* trigonal hafnium molybdenum chromium nitride (HfMo2CrN4) [P3m1, no. 156]: hybrid DFT (HSE06) computed bandgap 0.0 eV
* sodalite (Na4Al3Si3O12Cl): DFT (r2SCAN) (remark: signs depend on the cell's orientation) piezoelectric constant e14 0.24 C/m2
* triclinic C2H6BiN9OS [P-1, no. 2]: r2SCAN+rVV10 shifted to the HSE06 gap static index of refraction (electronic only) 2.04, electronic part of the relative permittivity (ε_el) 4.18, index of refraction at 589 nm 2.13, long-wavelength birefringence 0.552, birefringence at 589 nm 0.628, Abbe number V_d 16
* CaMg8Al4 [I4/mmm]: DFT (r2SCAN) ε_2^inter(0.5 eV) 114, ε_2^inter(0.75 eV) 87, ε_2^inter(1 eV) 72, ε_2^inter(1.25 eV) 50, ε_2^inter(1.5 eV) 36, ε_2^inter(2 eV) 20
* Na2LiGaP2 [Ibam]: DFT (r2SCAN) formation energy -0.7 eV atom⁻¹
* monoclinic Mg3SeS2 [Cc, no. 9], electrons: r2SCAN with spin–orbit coupling largest ratio of power factor to scattering time at 300 K 7.8 ×10¹⁰ W/(m K² s), largest ratio of power factor to scattering time at 600 K 25 ×10¹⁰ W/(m K² s), largest ratio of power factor to scattering time at 900 K 45 ×10¹⁰ W/(m K² s)
* orthorhombic Y5ON4 [Immm, no. 71]: DFT (r2SCAN) B_0 168 GPa
* trigonal barium nickel carbide (Ba2NiC2) [P-3m1, no. 164]: DFT (r2SCAN) ε_2^inter(0.5 eV) 9.1, ε_2^inter(0.75 eV) 5.2, ε_2^inter(1 eV) 5.5, ε_2^inter(1.25 eV) 7.4, ε_2^inter(1.5 eV) 4.7, ε_2^inter(2 eV) 7.2
* rhombohedral CsScSeTe [R3m, no. 160]: DFT-PBEsol volume 31 Å³/atom
* cubic LuCu6O8I [Fm-3m, no. 225]: DFT (r2SCAN) CIELAB lightness L* 58, CIELAB red-green coordinate a* 4, CIELAB b* -5, chroma in the CIE L*a*b* colour space 6
* orthorhombic Fe-Co-Ni compound FeCoNi3 [Cmcm, no. 63]: DFT (r2SCAN) occupation n_3d per Fe atom 6.6, DOS-weighted average of E − E_F over occupied Fe 3d states -3.42 eV, occupation n_3d per Co atom 7.7, DOS-weighted average of E − E_F over occupied Co 3d states -2.87 eV, occupation n_3d per Ni atom 8.8, DOS-weighted average of E − E_F over occupied Ni 3d states -2.39 eV
* tetragonal Mg-Hf compound Mg5Hf [P4/mmm, no. 123]: DFT (r2SCAN) DOS at E_F with SOC 0.41 per eV per atom, cohesive energy per atom with spin-orbit coupling (SOC) 2.38 eV atom⁻¹
* orthorhombic barium palladium silicide (Ba2Pd4Si3) [Cmce, no. 64]: DFT (r2SCAN) real part ε_1 of the complex permittivity for 633 nm light -1.0, ε_2 at 633 nm 18
* orthorhombic Fe-Ni-Zn compound Fe5Ni6Zn [Immm, no. 71]: DFT (r2SCAN) average Fe Bader charge 0.35 e, average Ni Bader charge -0.32 e, average Zn Bader charge 0.16 e
* Zn2Si2AsP3 [C2]: r2SCAN+rVV10 B_0 92 GPa
* trigonal rubidium lead chromium fluoride (RbPbCrF6) [P3, no. 143]: r2SCAN with spin–orbit coupling Cr orbital moment for magnetization along the c axis -0.028 μB, local orbital moment on Cr for spin quantisation along the a axis -0.026 μB
* tetragonal copper gallium tin sulfide (CuGaSnS4) [I-4, no. 82]: the RPA on formation and cohesion (on r2SCAN's orbitals) RPA cohesive energy 3.51 eV atom⁻¹
* tetragonal ADA (NH6AsO4): DFT (r2SCAN) occupation n_4p per As atom 1.2, As 4p-band center vs. VBM (occupied states) -4.10 eV, occupation n_2p per O atom 5.0, O 2p-band center vs. VBM (occupied states) -1.87 eV
* BaPtAs2 [Cmcm]: DFT (r2SCAN) ε_2^inter(0.5 eV) 46, ε_2^inter(0.75 eV) 31, ε_2^inter(1 eV) 24, ε_2^inter(1.25 eV) 16, ε_2^inter(1.5 eV) 13, ε_2^inter(2 eV) 12
* monoclinic MgWO4: vdW-DF-cx formation energy -2.5 eV atom⁻¹ [lab value: formation enthalpy = -1515.9 kJ/mol (298.15 K, emf)]
* orthorhombic In2Al2NAs3 [Pmm2, no. 25], +2% [001] uniaxial strain, lateral dimensions fixed: mBEEF density of electronic states g(E) within roughly 0.2 eV on either side of the Fermi level 0.022 states/eV per atom
* cubic lithium silver titanium selenide (LiAg3TiSe4) [P-43m, no. 215]: SevenNet-0+D3(BJ) (machine-learned potential) volume 25 Å³/atom
* monoclinic Co-Ni-Rh compound Co3Ni4Rh [C2/m, no. 12]: DFT (r2SCAN) resistivity × MFP, worst axis 12.4 ×10⁻¹⁶ Ω m², spin polarisation of the current 33 %
* tetragonal yttrium iron platinum germanide (Y2FePt3Ge4) [P-4m2, no. 115]: DFT (r2SCAN) occupation n_4d per Y atom 2.0, DOS-weighted average of E − E_F over occupied Y 4d states -2.78 eV, occupation n_3d per Fe atom 6.7, DOS-weighted average of E − E_F over occupied Fe 3d states -2.81 eV, occupation n_5d per Pt atom 9.0, DOS-weighted average of E − E_F over occupied Pt 5d states -4.17 eV